Computed values

PBEsol+DMFT predicts that NiPdGe (P21/m) has an electronic specific-heat coefficient γ of 1.209 mJ/(mol K²).
r2SCAN+rVV10 gives thallium tetrachloroaurate (TlAuCl4) (C2/c) a CV at 50 K of 69.6 J/(mol K), a CV at 100 K of 103.8 J/(mol K), a CV at 200 K of 132.0 J/(mol K), a CV at 298 K of 140.4 J/(mol K), a CV at 600 K of 147.0 J/(mol K) and a CV at 1000 K of 148.8 J/(mol K).
r²SCAN gives zircon-type lutetium orthoarsenate (LuAsO4) a CV at 50 K of 18.0 J/(mol K), a CV at 100 K of 49.8 J/(mol K), a CV at 200 K of 88.8 J/(mol K), a CV at 298 K of 109.8 J/(mol K), a CV at 600 K of 135.6 J/(mol K) and a CV at 1000 K of 144.0 J/(mol K).
r²SCAN gives MgSc4C2S (P-6m2) a ΔE_hull of 23 meV per atom, an E_coh of 5.48 eV per atom, an electronic DOS g(EF) of 0.31 per eV per atom, a γ_band of 5.84 mJ/(mol K²) and a density of 3.08 g/cm³.
r²SCAN gives MoSi2-type CuZr2 an entropy of lattice vibrations at 50 K of 14.4 J/(mol K), an entropy of lattice vibrations at 100 K of 43.2 J/(mol K), an entropy of lattice vibrations at 200 K of 86.7 J/(mol K), an entropy of lattice vibrations at 298 K of 114.9 J/(mol K), an entropy of lattice vibrations at 600 K of 166.2 J/(mol K) and an entropy of lattice vibrations at 1000 K of 204.0 J/(mol K).
r²SCAN predicts that Ni3Al4 co-doped with Ag (5 of 24 Ni sites) and Ga (16 of 32 Al sites) (remark: it fails the test of stability) has a ΔV/V on formation from the elements of -8.74 %, a heat of formation (ΔH_form) of -0.3948 eV/atom and a signed distance to the convex hull of competing phases (negative if stable) of 0.0709 eV/atom.
PBEsol+DMFT gives InCuIrTi (F-43m) (-1.6% equibiaxial strain in (111)) an electronic specific-heat coefficient γ of 8.376 mJ/(mol K²).
r2SCAN+rVV10 gives SnAg2TeSe2 (Cmc21) an entropy of lattice vibrations at 50 K of 70.8 J/(mol K), an entropy of lattice vibrations at 100 K of 138.6 J/(mol K), an entropy of lattice vibrations at 200 K of 229.2 J/(mol K), an entropy of lattice vibrations at 298 K of 286.2 J/(mol K), an entropy of lattice vibrations at 600 K of 388.8 J/(mol K) and an entropy of lattice vibrations at 1000 K of 465.0 J/(mol K).
r²SCAN gives CoCr3Ta2 (R-3m) a ΔE_hull of 112 meV per atom, an E_coh of 5.16 eV per atom, an electronic DOS g(EF) of 0.73 per eV per atom, a γ_band of 10.32 mJ/(mol K²), a density of 11.83 g/cm³ and a formation energy with SOC of 0.018 eV per atom.
r²SCAN gives Cu2CoSiS4 (I-42m) a CV at 50 K of 42.4 J/(mol K), a CV at 100 K of 92.8 J/(mol K), a CV at 200 K of 152.0 J/(mol K), a CV at 298 K of 174.4 J/(mol K), a CV at 600 K of 192.8 J/(mol K) and a CV at 1000 K of 196.8 J/(mol K).
r²SCAN predicts that Pd8Sb2S (C2/m) has a ΔE_hull of 72 meV per atom, an E_coh of 4.04 eV per atom, an electronic DOS g(EF) of 0.35 per eV per atom, a γ_band of 9.2 mJ/(mol K²), a density of 10.44 g/cm³ and a formation energy with SOC of -0.324 eV per atom.
r2SCAN+rVV10 predicts that SbSe2O6 (R3) has a ΔE_hull of 127 meV per atom, an E_coh of 3.71 eV per atom, an electronic DOS g(EF) of 0.24 per eV per atom, a γ_band of 4.95 mJ/(mol K²), a density of 4.65 g/cm³ and a formation energy with SOC of -0.892 eV per atom.